First-principles data

## Cs2AuAs (cesium gold arsenide) (Cmcm, orthorhombic)
PET-OMAD-S+D3(BJ) (machine-learned potential) results
remark: doubtful: it relaxed to a cell whose proportions differ from the given one's by over 8%
volume of the conventional unit cell: 510.6 Å³
number of atoms in the cell: 16